SevenNet-l3i5 (machine-learned potential) gives hexagonal-diamond Ge (+2.4% biaxial strain in the (0001) plane) an E_strain of 7.987 meV/atom and a mean in-plane stress (negative in compression) of 2.137 GPa. r2SCAN+D4 predicts that rhombohedral CdIBr in No. 160 has a calculated density of 5.35 g/cm^3 and an energy above the lowest-energy combination of other phases of 16 meV/atom.